Calculated properties

compound, symmetry, system, functional, result
Y4GaSnO, Cmcm, recoil-free γ-ray resonance absorption by tin-119, DFT (r2SCAN), isomer shift (IS) at the Sn site relative to CaSnO3 or SnO2 1.73 mm/s; Sn quadrupole splitting -0.41 mm/s; electric field gradient (EFG) Vzz at tin nuclei 4.41 ×10²¹ V/m²; ηQ(Sn) 0.84
Y3FeGa3Sn2, P-62m, recoil-free γ-ray resonance absorption by tin-119, DFT (r2SCAN), isomer shift (IS) at the Sn site relative to CaSnO3 or SnO2 1.86 mm/s
Rb4Pu3SnTe8, R-3m, recoil-free γ-ray resonance absorption by tin-119, r²SCAN+rVV10, isomer shift (IS) at the Sn site relative to CaSnO3 or SnO2 3.66 mm/s; Sn quadrupole splitting 0.21 mm/s; electric field gradient (EFG) Vzz at tin nuclei -2.52 ×10²¹ V/m²; ηQ(Sn) 0.00
CaSn(OH)2Br2, P3m1, recoil-free γ-ray resonance absorption by tin-119, DFT (r2SCAN), isomer shift (IS) at the Sn site relative to CaSnO3 or SnO2 4.31 mm/s; Sn quadrupole splitting -0.36 mm/s; electric field gradient (EFG) Vzz at tin nuclei 4.33 ×10²¹ V/m²; ηQ(Sn) 0.00
U3Cu3Sn4, I-43d, recoil-free γ-ray resonance absorption by tin-119, DFT (r2SCAN), isomer shift (IS) at the Sn site relative to CaSnO3 or SnO2 1.85 mm/s
LaPt5Sn2, Immm, recoil-free γ-ray resonance absorption by tin-119, DFT (r2SCAN), isomer shift (IS) at the Sn site relative to CaSnO3 or SnO2 1.52 mm/s; Sn quadrupole splitting -1.21 mm/s; electric field gradient (EFG) Vzz at tin nuclei 14.5 ×10²¹ V/m²; ηQ(Sn) 0.05
Rb2Ag2SnTe4, Fmm2, 119Sn Mössbauer spectrum, r²SCAN+rVV10, isomer shift (IS) at the Sn site relative to CaSnO3 or SnO2 1.88 mm/s; Sn quadrupole splitting 0.08 mm/s; electric field gradient (EFG) Vzz at tin nuclei -0.89 ×10²¹ V/m²; ηQ(Sn) 0.59
LaHfSn, P4/nmm, recoil-free γ-ray resonance absorption by tin-119, DFT (r2SCAN), isomer shift (IS) at the Sn site relative to CaSnO3 or SnO2 1.74 mm/s; ηQ(Sn) 0.00
Mn2CuSnGe, Pmma, 119Sn Mössbauer spectrum, DFT (r2SCAN), isomer shift (IS) at the Sn site relative to CaSnO3 or SnO2 1.78 mm/s; Sn quadrupole splitting 1.65 mm/s; electric field gradient (EFG) Vzz at tin nuclei -19.7 ×10²¹ V/m²; ηQ(Sn) 0.24
YSnGe2, P4/mmm, recoil-free γ-ray resonance absorption by tin-119, DFT (r2SCAN), isomer shift (IS) at the Sn site relative to CaSnO3 or SnO2 2.28 mm/s; Sn quadrupole splitting -0.88 mm/s; electric field gradient (EFG) Vzz at tin nuclei 10.6 ×10²¹ V/m²; ηQ(Sn) 0.00
Au6SnSb2, Fdd2, 119Sn Mössbauer spectrum, DFT (r2SCAN), isomer shift (IS) at the Sn site relative to CaSnO3 or SnO2 2.16 mm/s; Sn quadrupole splitting -1.77 mm/s; electric field gradient (EFG) Vzz at tin nuclei 20.4 ×10²¹ V/m²; ηQ(Sn) 0.56
NiPtSnO6, P42nm, recoil-free γ-ray resonance absorption by tin-119, DFT (r2SCAN), isomer shift (IS) at the Sn site relative to CaSnO3 or SnO2 0.22 mm/s; Sn quadrupole splitting -0.67 mm/s; electric field gradient (EFG) Vzz at tin nuclei 8.03 ×10²¹ V/m²; ηQ(Sn) 0.23
Rh7Sn, Fm-3m, 119Sn Mössbauer spectrum, DFT (r2SCAN), isomer shift (IS) at the Sn site relative to CaSnO3 or SnO2 1.26 mm/s; Sn quadrupole splitting 0.00 mm/s
MgRh4Zn2Sn, R-3m, recoil-free γ-ray resonance absorption by tin-119, DFT (r2SCAN), isomer shift (IS) at the Sn site relative to CaSnO3 or SnO2 1.31 mm/s; Sn quadrupole splitting 0.10 mm/s; electric field gradient (EFG) Vzz at tin nuclei -1.16 ×10²¹ V/m²; ηQ(Sn) 0.00